Calculated properties

* wurtz-stannite Cu$_2$CdSiS$_4$: vdW-DF-cx formation energy -0.54 eV atom⁻¹